Simulation summary

[r2SCAN+rVV10] ilmenite-type manganese metagermanate: total magnetic moment = 0.00 μB per formula unit
[DFT (PBE)] cubic thallium titanium fluoride (Tl3TiF6) (Fm-3m) (remark: another spin order may be lower): total magnetic moment = 0.75 μB/formula unit
[r2SCAN+U] orthorhombic calcium nickel oxide (Ca3Ni2O7) (Cmc2_1): total magnetic moment = 0.00 μB/formula unit
[DFT (r2SCAN)] Al2TaO5 (Pnnm): magnetic moment = 0.00 μB per formula unit